* ScZnSn2 (P4/mmm, tetragonal): r2SCAN meta-GGA 400–700 nm absorption cross section per volume of a sphere in water in the small-particle limit 14 μm²/μm³, 700–1350 nm absorption cross section per volume of a sphere in water in the small-particle limit 3.3 μm²/μm³
* Cu2ZnSnSe3S (Cm, monoclinic), at 300 K: r2SCAN meta-GGA phonon thermal conductivity along the a axis 6.8 W/m·K, phonon thermal conductivity along b 6.9 W/m·K, c-axis lattice thermal conductivity 6.7 W/m·K
* ScPdZn (P-62m, hexagonal): r2SCAN meta-GGA average net Bader charge per Sc atom 1.60 e, average net Bader charge per Pd atom -1.41 e, average net Bader charge per Zn atom -0.19 e
* Cs4HfSe4 (I-42m, tetragonal): r2SCAN+rVV10 energy separation between the two highest valence bands 0.00 eV
* Fe2Pd3Pt2 (Cmmm, orthorhombic): r2SCAN meta-GGA Fe 3d orbital occupancy per atom 6.5, barycentre of the filled part of the Fe 3d band referenced to the Fermi energy -3.49 eV, Pd 4d orbital occupancy per atom 9.3, barycentre of the filled part of the Pd 4d band referenced to the Fermi energy -2.79 eV, Pt 5d orbital occupancy per atom 9.0, barycentre of the filled part of the Pt 5d band referenced to the Fermi energy -3.43 eV
* RbMnF4·H2O(10-1) (C2/c, monoclinic), outermost layer H, subsurface HO, from the bulk band edges: HSE06 hybrid DFT surface electron affinity (EA) 3.70 eV
* Tl3Cr2O8 (R-3m, rhombohedral): r2SCAN+rVV10 conduction-band effective mass 7.40 mₑ
* Li2CoSnS4 (I-42m): DFT (PBEsol) elastic tensor component C44 19.38 GPa, maximum local spin moment 2.140 Bohr magnetons, Poisson's ratio ν_H in the Hill approximation 0.336, polycrystalline longitudinal elastic wave velocity v_l 4.588 km/s, transverse sound velocity v_t of the polycrystalline aggregate 2.279 km/s, Debye characteristic temperature from elastic data 279.4 K
* La2PtGe2 (C2/m, monoclinic): r2SCAN meta-GGA real part of the dielectric function at 633 nm 5.5, dielectric loss factor ε″ at 633 nm wavelength 17
* RbKGa2H8 (R-3, rhombohedral): r2SCAN+SOC energy separation between the VBM and the split-off band 0.069 eV, spin splitting of the valence band 0.00 meV, α (VB spin splitting) 0.00 eV Å, spin-splitting energy ΔE (CB) 0.00 meV, k-linear conduction-band spin-splitting coefficient 0.00 eV Å
* Al2WO6 (P-31m, trigonal), electrons as charge carriers: r2SCAN+SOC absolute Seebeck coefficient S(T = 300 K) at doping level N = 1e+18 cm⁻³ -735 uV/K, absolute Seebeck coefficient S(T = 300 K) at doping level N = 1e+19 cm⁻³ -537 uV/K, absolute Seebeck coefficient S(T = 300 K) at doping level N = 1e+20 cm⁻³ -340 uV/K, absolute Seebeck coefficient S(T = 300 K) at doping level N = 1e+21 cm⁻³ -154 uV/K
* Nb4WMo (P-3m1): optB86b-vdW V/N 17.0 Å3/atom